According to HSE06 with spin–orbit coupling, electrons in the conduction band of tetragonal CuMg$_2$GaSe$_4$ (space group #121) has a thermopower S with 1e+18 carriers/cm³ at room temperature of -271 uV/K, a thermopower S with 1e+19 carriers/cm³ at room temperature of -105 uV/K and a thermopower S with 1e+20 carriers/cm³ at room temperature of -28 uV/K.

According to HSE06 with spin–orbit coupling, holes in rhombohedral ordered Ba$_{0.8}$Sr$_{0.2}$Te (space group #166) has a thermopower S with 1e+18 carriers/cm³ at room temperature of 469 uV/K, a thermopower S with 1e+19 carriers/cm³ at room temperature of 274 uV/K, a thermopower S with 1e+20 carriers/cm³ at room temperature of 100 uV/K and a thermopower S with 1e+21 carriers/cm³ at room temperature of 34 uV/K.

According to HSE06 with spin–orbit coupling, holes in orthorhombic SrO$_3$ (space group #41) has a thermopower S with 1e+18 carriers/cm³ at room temperature of 588 uV/K, a thermopower S with 1e+19 carriers/cm³ at room temperature of 391 uV/K, a thermopower S with 1e+20 carriers/cm³ at room temperature of 202 uV/K and a thermopower S with 1e+21 carriers/cm³ at room temperature of 65 uV/K.

According to r2SCAN with spin–orbit coupling, electrons in the conduction band of orthorhombic SrZn$_2$O$_3$ (space group #71) has a thermopower S with 1e+18 carriers/cm³ at room temperature of -341 uV/K, a thermopower S with 1e+19 carriers/cm³ at room temperature of -158 uV/K and a thermopower S with 1e+20 carriers/cm³ at room temperature of -44 uV/K.

According to HSE06 with spin–orbit coupling, holes in orthorhombic Ga$_2$GeO$_5$ (space group #63) has a thermopower S with 1e+18 carriers/cm³ at room temperature of 650 uV/K, a thermopower S with 1e+19 carriers/cm³ at room temperature of 452 uV/K, a thermopower S with 1e+20 carriers/cm³ at room temperature of 257 uV/K and a thermopower S with 1e+21 carriers/cm³ at room temperature of 98 uV/K.

According to HSE06 with spin–orbit coupling, electrons in the conduction band of monoclinic rubidium lithium molybdate (space group #9) (remark: The electrons are so heavy that they may hop rather than move in bands, which the calculation assumes) has a thermopower S with 1e+18 carriers/cm³ at room temperature of -753 uV/K, a thermopower S with 1e+19 carriers/cm³ at room temperature of -554 uV/K, a thermopower S with 1e+20 carriers/cm³ at room temperature of -356 uV/K and a thermopower S with 1e+21 carriers/cm³ at room temperature of -159 uV/K.

At the r2SCAN with spin–orbit coupling level, holes in tetragonal Zn$_2$SnGeN$_4$ (space group #82) (remark: The undoped crystal's own electrons and holes change the coefficient by 10 μV/K or more up to 10¹⁸ per cm³ at 900 K, and the second set's often at heavier doping and lower temperature too. Those values hang on the gap, and on giving electrons and holes the same relaxation time. r2SCAN usually makes a gap too narrow. HSE06 gives these bands a gap of 2.03 eV) shows a thermopower S with 1e+18 carriers/cm³ at room temperature of 663 uV/K, a thermopower S with 1e+19 carriers/cm³ at room temperature of 465 uV/K, a thermopower S with 1e+20 carriers/cm³ at room temperature of 270 uV/K and a thermopower S with 1e+21 carriers/cm³ at room temperature of 101 uV/K.

At the r2SCAN with spin–orbit coupling level, holes in Ho2Be2SiO7 (space group P-421m) (remark: The holes are so heavy that they may hop rather than move in bands, which the calculation assumes) shows a thermopower S with 1e+18 carriers/cm³ at room temperature of 779 uV/K, a thermopower S with 1e+19 carriers/cm³ at room temperature of 581 uV/K, a thermopower S with 1e+20 carriers/cm³ at room temperature of 384 uV/K and a thermopower S with 1e+21 carriers/cm³ at room temperature of 195 uV/K.

According to HSE06 with spin–orbit coupling, holes in trigonal zinc sulphide (space group #156) has a thermopower S with 1e+18 carriers/cm³ at room temperature of 540 uV/K, a thermopower S with 1e+19 carriers/cm³ at room temperature of 344 uV/K, a thermopower S with 1e+20 carriers/cm³ at room temperature of 174 uV/K and a thermopower S with 1e+21 carriers/cm³ at room temperature of 65 uV/K.

According to r2SCAN with spin–orbit coupling, holes in monoclinic ordered Ba$_{0.5}$Sr$_{0.5}$As$_3$ (space group #8) (remark: The undoped crystal's own electrons and holes change the coefficient by 10 μV/K or more up to 10²⁰ per cm³ at 300 K, up to 10²⁰ at 600 K and up to 10²⁰ at 900 K, and the second set's often at heavier doping and lower temperature too. Those values, of which some even have their sign reversed, hang on the overlap, and on giving electrons and holes the same relaxation time. r2SCAN can close a real gap. HSE06 gives these bands a gap of 0.03 eV) has a thermopower S with 1e+18 carriers/cm³ at room temperature of 12 uV/K, a thermopower S with 1e+19 carriers/cm³ at room temperature of 14 uV/K, a thermopower S with 1e+20 carriers/cm³ at room temperature of 25 uV/K and a thermopower S with 1e+21 carriers/cm³ at room temperature of 11 uV/K.

According to r2SCAN with spin–orbit coupling, electrons in the conduction band of hexagonal CsSmS$_2$ (space group #194) has a thermopower S with 1e+18 carriers/cm³ at room temperature of -522 uV/K, a thermopower S with 1e+19 carriers/cm³ at room temperature of -325 uV/K, a thermopower S with 1e+20 carriers/cm³ at room temperature of -146 uV/K and a thermopower S with 1e+21 carriers/cm³ at room temperature of -35 uV/K.

According to HSE, holes in TmNbO4 (space group C2/c) has a thermopower S with 1e+18 carriers/cm³ at room temperature of 622 uV/K, a thermopower S with 1e+19 carriers/cm³ at room temperature of 424 uV/K, a thermopower S with 1e+20 carriers/cm³ at room temperature of 234 uV/K and a thermopower S with 1e+21 carriers/cm³ at room temperature of 97 uV/K.

At the r2SCAN with spin–orbit coupling level, holes in orthorhombic CuAsS$_2$ (space group #62) (remark: The undoped crystal's own electrons and holes change the coefficient by 10 μV/K or more up to 10¹⁹ per cm³ at 600 K and up to 10²⁰ at 900 K, and the second set's often at heavier doping and lower temperature too. Those values, of which some even have their sign reversed, hang on the gap, and on giving electrons and holes the same relaxation time. r2SCAN usually makes a gap too narrow) shows a thermopower S with 1e+18 carriers/cm³ at room temperature of 546 uV/K, a thermopower S with 1e+19 carriers/cm³ at room temperature of 348 uV/K, a thermopower S with 1e+20 carriers/cm³ at room temperature of 154 uV/K and a thermopower S with 1e+21 carriers/cm³ at room temperature of 69 uV/K.

According to HSE06 with spin–orbit coupling, holes in Sr3P3N7 (space group P2/c) has a thermopower S with 1e+18 carriers/cm³ at room temperature of 650 uV/K, a thermopower S with 1e+19 carriers/cm³ at room temperature of 452 uV/K, a thermopower S with 1e+20 carriers/cm³ at room temperature of 258 uV/K and a thermopower S with 1e+21 carriers/cm³ at room temperature of 81 uV/K.

At the r2SCAN with spin–orbit coupling level, electrons in the conduction band of monoclinic gallium tantalate (space group #12) shows a thermopower S with 1e+18 carriers/cm³ at room temperature of -670 uV/K, a thermopower S with 1e+19 carriers/cm³ at room temperature of -472 uV/K, a thermopower S with 1e+20 carriers/cm³ at room temperature of -274 uV/K and a thermopower S with 1e+21 carriers/cm³ at room temperature of -94 uV/K.

According to r2SCAN with spin–orbit coupling, holes in AgP15 (space group P-1) (remark: The undoped crystal's own electrons and holes change the coefficient by 10 μV/K or more up to 10¹⁸ per cm³ at 900 K, and the second set's often at heavier doping and lower temperature too. Those values hang on the gap, and on giving electrons and holes the same relaxation time. r2SCAN usually makes a gap too narrow. HSE06 gives these bands a gap of 1.64 eV) has a thermopower S with 1e+18 carriers/cm³ at room temperature of 583 uV/K, a thermopower S with 1e+19 carriers/cm³ at room temperature of 386 uV/K, a thermopower S with 1e+20 carriers/cm³ at room temperature of 200 uV/K and a thermopower S with 1e+21 carriers/cm³ at room temperature of 38 uV/K.

At the r2SCAN with spin–orbit coupling level, electrons in SnGe3S4 (space group Pm) (remark: The undoped crystal's own electrons and holes change the coefficient by 10 μV/K or more up to 10¹⁸ per cm³ at 900 K, and the second set's often at heavier doping and lower temperature too. Those values hang on the gap, and on giving electrons and holes the same relaxation time. r2SCAN usually makes a gap too narrow. HSE06 gives these bands a gap of 1.45 eV) shows a thermopower S with 1e+18 carriers/cm³ at room temperature of -530 uV/K, a thermopower S with 1e+19 carriers/cm³ at room temperature of -334 uV/K, a thermopower S with 1e+20 carriers/cm³ at room temperature of -154 uV/K and a thermopower S with 1e+21 carriers/cm³ at room temperature of -46 uV/K.

At the HSE06 with spin–orbit coupling level, holes in monoclinic LaPdScTe$_3$ (space group #11) shows a thermopower S with 1e+18 carriers/cm³ at room temperature of -6 uV/K, a thermopower S with 1e+19 carriers/cm³ at room temperature of 4 uV/K, a thermopower S with 1e+20 carriers/cm³ at room temperature of 45 uV/K and a thermopower S with 1e+21 carriers/cm³ at room temperature of 0 uV/K.

At the r2SCAN with spin–orbit coupling level, holes in tetragonal ordered MgSe$_{0.5}$S$_{0.5}$ (space group #122) shows a thermopower S with 1e+18 carriers/cm³ at room temperature of 642 uV/K, a thermopower S with 1e+19 carriers/cm³ at room temperature of 446 uV/K, a thermopower S with 1e+20 carriers/cm³ at room temperature of 263 uV/K and a thermopower S with 1e+21 carriers/cm³ at room temperature of 114 uV/K.

At the HSE06 with spin–orbit coupling level, electrons in LiIrSn4 (space group I4/mcm) shows a thermopower S with 1e+18 carriers/cm³ at room temperature of -21 uV/K, a thermopower S with 1e+19 carriers/cm³ at room temperature of -21 uV/K, a thermopower S with 1e+20 carriers/cm³ at room temperature of -25 uV/K and a thermopower S with 1e+21 carriers/cm³ at room temperature of -23 uV/K.

At the r2SCAN with spin–orbit coupling level, electrons in the conduction band of monoclinic AuSnAs (space group #5) (remark: The undoped crystal's own electrons and holes change the coefficient by 10 μV/K or more up to 10¹⁹ per cm³ at 300 K, up to 10²⁰ at 600 K and up to 10²⁰ at 900 K, and the second set's often at heavier doping and lower temperature too. Those values hang on the gap, and on giving electrons and holes the same relaxation time. r2SCAN usually makes a gap too narrow. HSE06 gives these bands a gap of 0.14 eV) shows a thermopower S with 1e+18 carriers/cm³ at room temperature of -90 uV/K, a thermopower S with 1e+19 carriers/cm³ at room temperature of -200 uV/K, a thermopower S with 1e+20 carriers/cm³ at room temperature of -123 uV/K and a thermopower S with 1e+21 carriers/cm³ at room temperature of -41 uV/K.

According to r2SCAN with spin–orbit coupling, holes in NaBaP (space group P-62m) has a thermopower S with 1e+18 carriers/cm³ at room temperature of 411 uV/K, a thermopower S with 1e+19 carriers/cm³ at room temperature of 221 uV/K, a thermopower S with 1e+20 carriers/cm³ at room temperature of 77 uV/K and a thermopower S with 1e+21 carriers/cm³ at room temperature of 51 uV/K.

According to HSE06 with spin–orbit coupling, electrons in Sn4GeTe5 (space group I4) has a thermopower S with 1e+18 carriers/cm³ at room temperature of -383 uV/K, a thermopower S with 1e+19 carriers/cm³ at room temperature of -195 uV/K, a thermopower S with 1e+20 carriers/cm³ at room temperature of -86 uV/K and a thermopower S with 1e+21 carriers/cm³ at room temperature of -47 uV/K.

At the r2SCAN with spin–orbit coupling level, positive charge carriers (holes) in AlS5ScSr2 (space group No. 36) shows a thermopower S with 1e+18 carriers/cm³ at room temperature of 555 uV/K, a thermopower S with 1e+19 carriers/cm³ at room temperature of 360 uV/K, a thermopower S with 1e+20 carriers/cm³ at room temperature of 184 uV/K and a thermopower S with 1e+21 carriers/cm³ at room temperature of 76 uV/K.

At the r2SCAN with spin–orbit coupling level, holes in monoclinic Ag$_3$In(PO$_4$)$_2$ (space group #12) shows a thermopower S with 1e+18 carriers/cm³ at room temperature of 712 uV/K, a thermopower S with 1e+19 carriers/cm³ at room temperature of 514 uV/K, a thermopower S with 1e+20 carriers/cm³ at room temperature of 318 uV/K and a thermopower S with 1e+21 carriers/cm³ at room temperature of 135 uV/K.

At the HSE06 with spin–orbit coupling level, electrons in the conduction band of orthorhombic ordered Sr$_{0.75}$Ca$_{0.25}$S (space group #65) shows a thermopower S with 1e+18 carriers/cm³ at room temperature of -494 uV/K, a thermopower S with 1e+19 carriers/cm³ at room temperature of -299 uV/K, a thermopower S with 1e+20 carriers/cm³ at room temperature of -125 uV/K and a thermopower S with 1e+21 carriers/cm³ at room temperature of -31 uV/K.

At the HSE06 with spin–orbit coupling level, holes in Ag3SnP7 (space group P21/m) shows a thermopower S with 1e+18 carriers/cm³ at room temperature of 512 uV/K, a thermopower S with 1e+19 carriers/cm³ at room temperature of 317 uV/K, a thermopower S with 1e+20 carriers/cm³ at room temperature of 143 uV/K and a thermopower S with 1e+21 carriers/cm³ at room temperature of 44 uV/K.

At the r2SCAN with spin–orbit coupling level, holes in rhombohedral CdZnTeSe (space group #160) shows a thermopower S with 1e+18 carriers/cm³ at room temperature of 379 uV/K, a thermopower S with 1e+19 carriers/cm³ at room temperature of 197 uV/K, a thermopower S with 1e+20 carriers/cm³ at room temperature of 90 uV/K and a thermopower S with 1e+21 carriers/cm³ at room temperature of 29 uV/K.

At the HSE06 with spin–orbit coupling level, electrons in the conduction band of orthorhombic BaSrMgAsP (space group #36) shows a thermopower S with 1e+18 carriers/cm³ at room temperature of -396 uV/K, a thermopower S with 1e+19 carriers/cm³ at room temperature of -207 uV/K and a thermopower S with 1e+20 carriers/cm³ at room temperature of -66 uV/K.

At the r2SCAN with spin–orbit coupling level, electrons in Ba3Si2As4 (space group C2/c) (remark: The undoped crystal's own electrons and holes change the coefficient by 10 μV/K or more up to 10¹⁸ per cm³ at 900 K, and the second set's often at heavier doping and lower temperature too. Those values hang on the gap, and on giving electrons and holes the same relaxation time. r2SCAN usually makes a gap too narrow. HSE06 gives these bands a gap of 1.32 eV) shows a thermopower S with 1e+18 carriers/cm³ at room temperature of -424 uV/K, a thermopower S with 1e+19 carriers/cm³ at room temperature of -232 uV/K, a thermopower S with 1e+20 carriers/cm³ at room temperature of -90 uV/K and a thermopower S with 1e+21 carriers/cm³ at room temperature of -33 uV/K.

According to HSE06 with spin–orbit coupling, holes in Ba4Zr3TiO12 (space group P4/mmm) has a thermopower S with 1e+18 carriers/cm³ at room temperature of 742 uV/K, a thermopower S with 1e+19 carriers/cm³ at room temperature of 544 uV/K, a thermopower S with 1e+20 carriers/cm³ at room temperature of 346 uV/K and a thermopower S with 1e+21 carriers/cm³ at room temperature of 154 uV/K.

At the HSE06 with spin–orbit coupling level, electrons in the conduction band of orthorhombic calcium pyrotantalate (space group #36) shows a thermopower S with 1e+18 carriers/cm³ at room temperature of -484 uV/K, a thermopower S with 1e+19 carriers/cm³ at room temperature of -289 uV/K, a thermopower S with 1e+20 carriers/cm³ at room temperature of -116 uV/K and a thermopower S with 1e+21 carriers/cm³ at room temperature of -18 uV/K.